Calculated properties

Formula  Space group  Theory  Result
CmFePO  No. 129  r2SCAN meta-GGA  number of electrons in occupied 6d states per curium atom 1.5; Cm 6d band centre vs. E<sub>F</sub> (occupied states) -4.65 eV; number of electrons in occupied 5f states per curium atom 7.1; Cm 5f band centre vs. E<sub>F</sub> (occupied states) -2.91 eV; Fe 3d electron count per atom (filled states) 6.8; centroid of the occupied Fe 3d PDOS (E<sub>F</sub> = 0) -2.96 eV
Ba2SnBiSb  Pmmn  r2SCAN+rVV10  Bi 6s electron count per atom (filled states) 1.9; centroid of the occupied Bi 6s PDOS (E<sub>F</sub> = 0) -10.88 eV; Bi 6p electron count per atom (filled states) 3.6; centroid of the occupied Bi 6p PDOS (E<sub>F</sub> = 0) -2.39 eV; Sb 5s electron count per atom (filled states) 1.8; centroid of the occupied Sb 5s PDOS (E<sub>F</sub> = 0) -8.87 eV
La<sub>3</sub>Mg<sub>2</sub>Pd<sub>4</sub>  No. 12  r2SCAN meta-GGA  La 5d electron count per atom (filled states) 2.2; centroid of the occupied La 5d PDOS (E<sub>F</sub> = 0) -2.04 eV; La 4f electron count per atom (filled states) 0.2; centroid of the occupied La 4f PDOS (E<sub>F</sub> = 0) -2.16 eV; Pd 4d electron count per atom (filled states) 9.4; centroid of the occupied Pd 4d PDOS (E<sub>F</sub> = 0) -3.25 eV
Sc<sub>3</sub>Mg<sub>3</sub>IrGe<sub>2</sub>  No. 189  r2SCAN meta-GGA  Sc 3d electron count per atom (filled states) 1.9; centroid of the occupied Sc 3d PDOS (E<sub>F</sub> = 0) -1.69 eV; Ir 5d electron count per atom (filled states) 8.5; centroid of the occupied Ir 5d PDOS (E<sub>F</sub> = 0) -2.30 eV; Ge 4s electron count per atom (filled states) 1.5; centroid of the occupied Ge 4s PDOS (E<sub>F</sub> = 0) -8.63 eV
LuAM (Lu<sub>4</sub>Al<sub>2</sub>O<sub>9</sub>)  -  r2SCAN meta-GGA  O 2p electron count per atom (filled states) 5.0; barycentre of the filled part of the O 2p band referenced to the valence band edge E<sub>v</sub> -2.02 eV
Pt<sub>9</sub>Zn<sub>2</sub>Sn  No. 123  r2SCAN meta-GGA  Pt 5d electron count per atom (filled states) 9.0; centroid of the occupied Pt 5d PDOS (E<sub>F</sub> = 0) -3.30 eV; Zn 3d electron count per atom (filled states) 10; centroid of the occupied Zn 3d PDOS (E<sub>F</sub> = 0) -7.03 eV; Sn 5s electron count per atom (filled states) 1.5; centroid of the occupied Sn 5s PDOS (E<sub>F</sub> = 0) -7.88 eV
Ca<sub>2</sub>MgPt<sub>3</sub>Ge<sub>4</sub>  No. 115  r2SCAN meta-GGA  Pt 5d electron count per atom (filled states) 9.1; centroid of the occupied Pt 5d PDOS (E<sub>F</sub> = 0) -3.83 eV; Ge 4s electron count per atom (filled states) 1.6; centroid of the occupied Ge 4s PDOS (E<sub>F</sub> = 0) -8.94 eV; Ge 4p electron count per atom (filled states) 3.2; centroid of the occupied Ge 4p PDOS (E<sub>F</sub> = 0) -3.33 eV
CsBa<sub>2</sub>Cr<sub>2</sub>H<sub>11</sub>  No. 139  r2SCAN meta-GGA  Cs 5p electron count per atom (filled states) 6.0; barycentre of the filled part of the Cs 5p band referenced to the valence band edge E<sub>v</sub> -7.36 eV; Ba 5p electron count per atom (filled states) 6.0; barycentre of the filled part of the Ba 5p band referenced to the valence band edge E<sub>v</sub> -11.57 eV; Cr 3d electron count per atom (filled states) 4.8; barycentre of the filled part of the Cr 3d band referenced to the valence band edge E<sub>v</sub> -0.76 eV
antifluorite Mg2Ge  Fm-3m  r2SCAN meta-GGA  Ge 4s electron count per atom (filled states) 1.7; barycentre of the filled part of the Ge 4s band referenced to the valence band edge E<sub>v</sub> -8.60 eV; Ge 4p electron count per atom (filled states) 4.7; barycentre of the filled part of the Ge 4p band referenced to the valence band edge E<sub>v</sub> -2.32 eV
Sr(OH)I  No. 62  r2SCAN meta-GGA  O 2p electron count per atom (filled states) 5.2; barycentre of the filled part of the O 2p band referenced to the valence band edge E<sub>v</sub> -2.41 eV; H 1s electron count per atom (filled states) 0.3; barycentre of the filled part of the H 1s band referenced to the valence band edge E<sub>v</sub> -5.16 eV; I 5p electron count per atom (filled states) 5.7; barycentre of the filled part of the I 5p band referenced to the valence band edge E<sub>v</sub> -1.05 eV
AgTi4(PO4)6  P-1  r2SCAN meta-GGA  O 2p electron count per atom (filled states) 5.0; barycentre of the filled part of the O 2p band referenced to the valence band edge E<sub>v</sub> -3.00 eV
Sr<sub>2</sub>ZnO<sub>2</sub>IBr  No. 107  r2SCAN+rVV10  Br 4p electron count per atom (filled states) 5.7; barycentre of the filled part of the Br 4p band referenced to the valence band edge E<sub>v</sub> -3.59 eV
CaAuBi  No. 160  r2SCAN+rVV10  Au 5d electron count per atom (filled states) 9.7; centroid of the occupied Au 5d PDOS (E<sub>F</sub> = 0) -5.01 eV; Bi 6s electron count per atom (filled states) 1.8; centroid of the occupied Bi 6s PDOS (E<sub>F</sub> = 0) -11.34 eV; Bi 6p electron count per atom (filled states) 4.2; centroid of the occupied Bi 6p PDOS (E<sub>F</sub> = 0) -2.81 eV
Co<sub>4</sub>Pt  No. 87  r2SCAN meta-GGA  Co 3d electron count per atom (filled states) 7.7; centroid of the occupied Co 3d PDOS (E<sub>F</sub> = 0) -2.89 eV; Pt 5d electron count per atom (filled states) 9.0; centroid of the occupied Pt 5d PDOS (E<sub>F</sub> = 0) -4.25 eV
CrCuAl<sub>2</sub>  No. 123  r2SCAN meta-GGA  Cr 3d electron count per atom (filled states) 5.3; centroid of the occupied Cr 3d PDOS (E<sub>F</sub> = 0) -2.19 eV; Cu 3d electron count per atom (filled states) 9.7; centroid of the occupied Cu 3d PDOS (E<sub>F</sub> = 0) -3.94 eV; Al 3p electron count per atom (filled states) 2.4; centroid of the occupied Al 3p PDOS (E<sub>F</sub> = 0) -4.12 eV
Er<sub>2</sub>Ti<sub>2</sub>O<sub>5</sub>S<sub>2</sub>  No. 139  r2SCAN meta-GGA  Er 5d electron count per atom (filled states) 1.5; barycentre of the filled part of the Er 5d band referenced to the valence band edge E<sub>v</sub> -3.79 eV; Ti 3d electron count per atom (filled states) 2.0; barycentre of the filled part of the Ti 3d band referenced to the valence band edge E<sub>v</sub> -5.09 eV; O 2p electron count per atom (filled states) 4.9; barycentre of the filled part of the O 2p band referenced to the valence band edge E<sub>v</sub> -4.27 eV
Sr<sub>4</sub>PdO<sub>6</sub>  No. 167  r2SCAN meta-GGA  Pd 4d electron count per atom (filled states) 7.9; barycentre of the filled part of the Pd 4d band referenced to the valence band edge E<sub>v</sub> -3.67 eV; O 2p electron count per atom (filled states) 5.2; barycentre of the filled part of the O 2p band referenced to the valence band edge E<sub>v</sub> -1.84 eV
InAlN2  I-42d  r2SCAN meta-GGA  N 2p electron count per atom (filled states) 4.4; barycentre of the filled part of the N 2p band referenced to the valence band edge E<sub>v</sub> -2.17 eV
Cr<sub>2</sub>IrPt  No. 25  r2SCAN meta-GGA  Cr 3d electron count per atom (filled states) 4.9; centroid of the occupied Cr 3d PDOS (E<sub>F</sub> = 0) -2.15 eV; Ir 5d electron count per atom (filled states) 8.0; centroid of the occupied Ir 5d PDOS (E<sub>F</sub> = 0) -3.13 eV; Pt 5d electron count per atom (filled states) 8.9; centroid of the occupied Pt 5d PDOS (E<sub>F</sub> = 0) -4.21 eV
Ti12Ga3Al  P4/mmm  r2SCAN meta-GGA  Al 3p electron count per atom (filled states) 2.6; centroid of the occupied Al 3p PDOS (E<sub>F</sub> = 0) -2.50 eV
NiRu<sub>4</sub>Al<sub>5</sub>  No. 123  r2SCAN meta-GGA  Ni 3d electron count per atom (filled states) 8.9; centroid of the occupied Ni 3d PDOS (E<sub>F</sub> = 0) -2.10 eV; Ru 4d electron count per atom (filled states) 7.6; centroid of the occupied Ru 4d PDOS (E<sub>F</sub> = 0) -2.16 eV; Al 3p electron count per atom (filled states) 2.0; centroid of the occupied Al 3p PDOS (E<sub>F</sub> = 0) -3.84 eV
Ti<sub>4</sub>Mo<sub>3</sub>Ni  No. 47  r2SCAN meta-GGA  Ti 3d electron count per atom (filled states) 2.9; centroid of the occupied Ti 3d PDOS (E<sub>F</sub> = 0) -1.60 eV; Mo 4d electron count per atom (filled states) 5.5; centroid of the occupied Mo 4d PDOS (E<sub>F</sub> = 0) -1.76 eV; Ni 3d electron count per atom (filled states) 8.8; centroid of the occupied Ni 3d PDOS (E<sub>F</sub> = 0) -2.25 eV
SrCuNi<sub>2</sub>F<sub>8</sub>  No. 65  r2SCAN+U  Cu 3d electron count per atom (filled states) 9.1; barycentre of the filled part of the Cu 3d band referenced to the valence band edge E<sub>v</sub> -2.84 eV; Ni 3d electron count per atom (filled states) 8.1; barycentre of the filled part of the Ni 3d band referenced to the valence band edge E<sub>v</sub> -1.75 eV; F 2p electron count per atom (filled states) 5.7; barycentre of the filled part of the F 2p band referenced to the valence band edge E<sub>v</sub> -2.86 eV
CuFeTeO<sub>6</sub>  No. 102  r2SCAN+U  Cu 3d electron count per atom (filled states) 8.9; barycentre of the filled part of the Cu 3d band referenced to the valence band edge E<sub>v</sub> -4.79 eV; Fe 3d electron count per atom (filled states) 5.6; barycentre of the filled part of the Fe 3d band referenced to the valence band edge E<sub>v</sub> -5.79 eV; Te 5s electron count per atom (filled states) 0.7; barycentre of the filled part of the Te 5s band referenced to the valence band edge E<sub>v</sub> -10.04 eV
C<sub>10</sub>H<sub>8</sub>Cl<sub>2</sub>O<sub>3</sub>  No. 9  r2SCAN+rVV10  C 2p electron count per atom (filled states) 2.6; barycentre of the filled part of the C 2p band referenced to the valence band edge E<sub>v</sub> -5.17 eV; H 1s electron count per atom (filled states) 0.6; barycentre of the filled part of the H 1s band referenced to the valence band edge E<sub>v</sub> -5.88 eV; O 2p electron count per atom (filled states) 4.5; barycentre of the filled part of the O 2p band referenced to the valence band edge E<sub>v</sub> -4.41 eV
RhPt<sub>12</sub>In<sub>3</sub>  No. 123  r2SCAN meta-GGA  Rh 4d electron count per atom (filled states) 8.1; centroid of the occupied Rh 4d PDOS (E<sub>F</sub> = 0) -2.78 eV; Pt 5d electron count per atom (filled states) 9.0; centroid of the occupied Pt 5d PDOS (E<sub>F</sub> = 0) -3.28 eV; In 5s electron count per atom (filled states) 1.1; centroid of the occupied In 5s PDOS (E<sub>F</sub> = 0) -6.70 eV
Ni<sub>3</sub>Si<sub>2</sub>O<sub>5</sub>(OH)<sub>4</sub>  No. 157  r2SCAN+U+rVV10  Ni 3d electron count per atom (filled states) 8.2; barycentre of the filled part of the Ni 3d band referenced to the valence band edge E<sub>v</sub> -2.45 eV; H 1s electron count per atom (filled states) 0.3; barycentre of the filled part of the H 1s band referenced to the valence band edge E<sub>v</sub> -6.88 eV; Si 3p electron count per atom (filled states) 0.9; barycentre of the filled part of the Si 3p band referenced to the valence band edge E<sub>v</sub> -6.69 eV
EuMn(CO<sub>3</sub>)<sub>2</sub>  No. 148  r2SCAN+U  C 2p electron count per atom (filled states) 1.4; barycentre of the filled part of the C 2p band referenced to the valence band edge E<sub>v</sub> -10.26 eV; O 2p electron count per atom (filled states) 4.4; barycentre of the filled part of the O 2p band referenced to the valence band edge E<sub>v</sub> -7.10 eV
MnTi(SO4)3  R3c  r2SCAN+U  O 2p electron count per atom (filled states) 4.9; barycentre of the filled part of the O 2p band referenced to the valence band edge E<sub>v</sub> -4.04 eV
Cd<sub>3</sub>PAt<sub>3</sub>  No. 6  r2SCAN+rVV10  Cd 4d electron count per atom (filled states) 10; barycentre of the filled part of the Cd 4d band referenced to the valence band edge E<sub>v</sub> -8.16 eV; P 3p electron count per atom (filled states) 4.6; barycentre of the filled part of the P 3p band referenced to the valence band edge E<sub>v</sub> -1.58 eV; At 6p electron count per atom (filled states) 5.5; barycentre of the filled part of the At 6p band referenced to the valence band edge E<sub>v</sub> -1.98 eV
HfTiBiAs  No. 187  r2SCAN meta-GGA  Hf 5d electron count per atom (filled states) 3.2; centroid of the occupied Hf 5d PDOS (E<sub>F</sub> = 0) -2.84 eV; Ti 3d electron count per atom (filled states) 3.0; centroid of the occupied Ti 3d PDOS (E<sub>F</sub> = 0) -1.96 eV; Bi 6s electron count per atom (filled states) 1.6; centroid of the occupied Bi 6s PDOS (E<sub>F</sub> = 0) -11.31 eV
ordered LaNi<sub>2</sub>Ge<sub>1.5</sub>Si<sub>0.5</sub>  No. 115  r2SCAN meta-GGA  Ge 4s electron count per atom (filled states) 1.4; centroid of the occupied Ge 4s PDOS (E<sub>F</sub> = 0) -8.90 eV; Ge 4p electron count per atom (filled states) 3.0; centroid of the occupied Ge 4p PDOS (E<sub>F</sub> = 0) -3.13 eV; Si 3p electron count per atom (filled states) 2.9; centroid of the occupied Si 3p PDOS (E<sub>F</sub> = 0) -3.40 eV